* scheelite zirconium germanate: r2SCAN+rVV10 depth of the self-trapped electron's level 1.07 eV, electron self-trapping energy 0.30 eV